Compound; Space group; Theory; Remark; Result
triclinic C24H18Cl2N2PdS2; P-1; r2SCAN+rVV10 shifted to the HSE06 gap; -; "calculated blueshift of the absorption onset from the bandgap 0.04 eV; absorption threshold for vertical transitions at α = 10 μm⁻¹ 2.02 eV"
orthorhombic Cs2RbScBi2; Ibam; r2SCAN+rVV10 shifted to the HSE06 gap; -; "calculated blueshift of the absorption onset from the bandgap 0.31 eV; absorption threshold for vertical transitions at α = 10 μm⁻¹ 1.97 eV; coefficient of direct absorption for 589 nm light 21 per μm; ideal solar cell efficiency for a 0.5 μm thick absorber with direct absorption only 23.6 %"
monoclinic La6FeCl11; C2/m; r2SCAN+rVV10 shifted to the HSE06 gap; -; "calculated blueshift of the absorption onset from the bandgap 0.50 eV; absorption threshold for vertical transitions at α = 10 μm⁻¹ 1.56 eV; coefficient of direct absorption for 589 nm light 7.8 per μm; ideal solar cell efficiency for a 0.5 μm thick absorber with direct absorption only 16.2 %"
triclinic Na2LuF6; P1; r2SCAN shifted to the HSE06 gap; -; "calculated blueshift of the absorption onset from the bandgap 0.02 eV; absorption threshold for vertical transitions at α = 10 μm⁻¹ 2.46 eV; coefficient of direct absorption for 589 nm light 0.00 per μm; ideal solar cell efficiency for a 0.5 μm thick absorber with direct absorption only 13.2 %"
BiRhBr6; C2; r2SCAN+rVV10 shifted to the HSE06 gap; -; "calculated blueshift of the absorption onset from the bandgap 0.28 eV; absorption threshold for vertical transitions at α = 10 μm⁻¹ 3.19 eV; coefficient of direct absorption for 589 nm light 0.00 per μm; ideal solar cell efficiency for a 0.5 μm thick absorber with direct absorption only 9.8 %"
triclinic MgAl2B28; P1; r2SCAN shifted to the HSE06 gap; -; "calculated blueshift of the absorption onset from the bandgap 0.48 eV; absorption threshold for vertical transitions at α = 10 μm⁻¹ 3.24 eV; coefficient of direct absorption for 589 nm light 3.3 per μm; ideal solar cell efficiency for a 0.5 μm thick absorber with direct absorption only 20.6 %"
Pr2PuN4; Pbam; r2SCAN shifted to the HSE06 gap; 4f levels left out; calculated blueshift of the absorption onset from the bandgap 0.04 eV
monoclinic Na2NpO2Br4; C2/m; r2SCAN+rVV10 shifted to the HSE06 gap; -; "calculated blueshift of the absorption onset from the bandgap 0.32 eV; absorption threshold for vertical transitions at α = 10 μm⁻¹ 3.56 eV; coefficient of direct absorption for 589 nm light 0.00 per μm; ideal solar cell efficiency for a 0.5 μm thick absorber with direct absorption only 4.6 %"
monoclinic Tl2NbBr4Cl2; C2/m; r2SCAN+rVV10 shifted to the HSE06 gap; -; "calculated blueshift of the absorption onset from the bandgap 0.16 eV; absorption threshold for vertical transitions at α = 10 μm⁻¹ 2.88 eV; coefficient of direct absorption for 589 nm light 0.047 per μm; ideal solar cell efficiency for a 0.5 μm thick absorber with direct absorption only 12.3 %"
triclinic C34H30N4S2; P-1; r2SCAN+rVV10 shifted to the HSE06 gap; -; "calculated blueshift of the absorption onset from the bandgap 0.50 eV; absorption threshold for vertical transitions at α = 10 μm⁻¹ 2.25 eV; coefficient of direct absorption for 589 nm light 0.00 per μm; ideal solar cell efficiency for a 0.5 μm thick absorber with direct absorption only 7.8 %"
CsBiCdTe3; Cmcm; r2SCAN+rVV10 shifted to the HSE06 gap; -; "calculated blueshift of the absorption onset from the bandgap 0.28 eV; absorption threshold for vertical transitions at α = 10 μm⁻¹ 1.95 eV; ideal solar cell efficiency for a 0.5 μm thick absorber with direct absorption only 24.1 %"
monoclinic CsIBr6; C2/m; r2SCAN+rVV10 shifted to the HSE06 gap; -; "calculated blueshift of the absorption onset from the bandgap 0.01 eV; absorption threshold for vertical transitions at α = 10 μm⁻¹ 1.99 eV; ideal solar cell efficiency for a 0.5 μm thick absorber with direct absorption only 24.7 %"
trigonal Cs3PbGe2Br9; P-3m1; r2SCAN+rVV10 shifted to the HSE06 gap; -; "calculated blueshift of the absorption onset from the bandgap 0.04 eV; absorption threshold for vertical transitions at α = 10 μm⁻¹ 2.23 eV; coefficient of direct absorption for 589 nm light 8.2 per μm; ideal solar cell efficiency for a 0.5 μm thick absorber with direct absorption only 31.4 %"
monoclinic Pa2Br5; P2_1/m; r2SCAN+rVV10 shifted to the HSE06 gap; -; "calculated blueshift of the absorption onset from the bandgap 0.16 eV; absorption threshold for vertical transitions at α = 10 μm⁻¹ 1.43 eV; coefficient of direct absorption for 589 nm light 29 per μm; ideal solar cell efficiency for a 0.5 μm thick absorber with direct absorption only 27.1 %"
triclinic C4H8N10O2; P-1; r2SCAN+rVV10 shifted to the HSE06 gap; -; "calculated blueshift of the absorption onset from the bandgap 0.09 eV; absorption threshold for vertical transitions at α = 10 μm⁻¹ 3.30 eV; coefficient of direct absorption for 589 nm light 0.00 per μm; ideal solar cell efficiency for a 0.5 μm thick absorber with direct absorption only 2.9 %"
monoclinic ScSe2; C2/m; r2SCAN shifted to the HSE06 gap; -; "calculated blueshift of the absorption onset from the bandgap 0.10 eV; absorption threshold for vertical transitions at α = 10 μm⁻¹ 2.55 eV; coefficient of direct absorption for 589 nm light 2.0 per μm; ideal solar cell efficiency for a 0.5 μm thick absorber with direct absorption only 19.9 %"
monoclinic CaAgScTe3; P2_1/m; r2SCAN+rVV10 shifted to the HSE06 gap; -; "calculated blueshift of the absorption onset from the bandgap 0.45 eV; absorption threshold for vertical transitions at α = 10 μm⁻¹ 2.27 eV; coefficient of direct absorption for 589 nm light 7.3 per μm; ideal solar cell efficiency for a 0.5 μm thick absorber with direct absorption only 19.6 %"
monoclinic Ca2AcPaP4; P2/m; r2SCAN+rVV10 shifted to the HSE06 gap; -; "calculated blueshift of the absorption onset from the bandgap 0.29 eV; absorption threshold for vertical transitions at α = 10 μm⁻¹ 1.56 eV; coefficient of direct absorption for 589 nm light 32 per μm; ideal solar cell efficiency for a 0.5 μm thick absorber with direct absorption only 19.1 %"
monoclinic NiSiSe3; C2/m; r2SCAN+rVV10 shifted to the HSE06 gap; -; "calculated blueshift of the absorption onset from the bandgap 0.49 eV; absorption threshold for vertical transitions at α = 10 μm⁻¹ 3.13 eV; coefficient of direct absorption for 589 nm light 0.00 per μm; ideal solar cell efficiency for a 0.5 μm thick absorber with direct absorption only 9.8 %"
monoclinic RbSiH; P2_1/m; r2SCAN+rVV10 shifted to the HSE06 gap; -; "calculated blueshift of the absorption onset from the bandgap 0.12 eV; absorption threshold for vertical transitions at α = 10 μm⁻¹ 2.09 eV; coefficient of direct absorption for 589 nm light 10 per μm; ideal solar cell efficiency for a 0.5 μm thick absorber with direct absorption only 28.7 %"
tetragonal Cs2PuO4; I4/mmm; r2SCAN shifted to the HSE06 gap; -; "calculated blueshift of the absorption onset from the bandgap 1.07 eV; absorption threshold for vertical transitions at α = 10 μm⁻¹ 3.64 eV; coefficient of direct absorption for 589 nm light 0.00 per μm; ideal solar cell efficiency for a 0.5 μm thick absorber with direct absorption only 0.7 %"
monoclinic Sc2Te3; P2_1/m; r2SCAN shifted to the HSE06 gap+SOC; -; "calculated blueshift of the absorption onset from the bandgap 0.41 eV; absorption threshold for vertical transitions at α = 10 μm⁻¹ 1.66 eV; coefficient of direct absorption for 589 nm light 19 per μm; ideal solar cell efficiency for a 0.5 μm thick absorber with direct absorption only 14.6 %"
orthorhombic C6H4Cl2N2NiS; Pmma; r2SCAN+rVV10 shifted to the HSE06 gap; -; "calculated blueshift of the absorption onset from the bandgap 0.85 eV; absorption threshold for vertical transitions at α = 10 μm⁻¹ 3.11 eV; coefficient of direct absorption for 589 nm light 0.00 per μm; ideal solar cell efficiency for a 0.5 μm thick absorber with direct absorption only 2.9 %"
hexagonal SrSn3O4; P-62c; r2SCAN shifted to the HSE06 gap; -; "calculated blueshift of the absorption onset from the bandgap 0.11 eV; absorption threshold for vertical transitions at α = 10 μm⁻¹ 3.36 eV; coefficient of direct absorption for 589 nm light 0.00 per μm; ideal solar cell efficiency for a 0.5 μm thick absorber with direct absorption only 13.4 %"